DFT results

* ScN in P63/mmc: DFT (PBE) energy difference ΔE vs. the rock salt (B1) structure 335.4 meV/atom
* B1 silver chloride, initial structure: P21/m: MACE-MPA-0 (machine-learned potential) energy difference ΔE vs. the rock salt (B1) structure 0.00 meV/atom